Simulation summary

1. KInTe₂ (space group I4/mcm), temp. 300 K: r2SCAN+rVV10 upper cut-off frequency enclosing 50% of the integrated spectral thermal conductivity κ(ω) for 100 nm grains 41 1/cm, upper cut-off frequency enclosing 90% of the integrated spectral thermal conductivity κ(ω) for 100 nm grains 113 1/cm
2. Hf₇TiO₁₆ (space group P1̄), free carriers (electrons): r2SCAN + SOC (remark: The electrons are so heavy that they may hop rather than move in bands, which the calculation assumes) absolute Seebeck coefficient S(T = 600 K) at doping level N = 1e+18 cm⁻³ -771 μV/K, absolute Seebeck coefficient S(T = 600 K) at doping level N = 1e+19 cm⁻³ -572 μV/K, absolute Seebeck coefficient S(T = 600 K) at doping level N = 1e+20 cm⁻³ -373 μV/K, absolute Seebeck coefficient S(T = 600 K) at doping level N = 1e+21 cm⁻³ -170 μV/K
3. CaTa₄O₈ (space group Cm): DFT-r2SCAN shear modulus 116 GPa, Young's modulus of elasticity 290 GPa, negative ratio of transverse to axial strain 0.25, density 9.35 g/cm3, bulk modulus 194 GPa, universal elastic anisotropy index 0.13
4. Pt₅In (space group P6̄2m): HSEsol minimum optical phonon frequency ω_min at the Γ point (imaginary modes negative) 50.51 1/cm